First-principles data

- β1-Cu3Al: linear response in r²SCAN electron-phonon coupling λ 0.30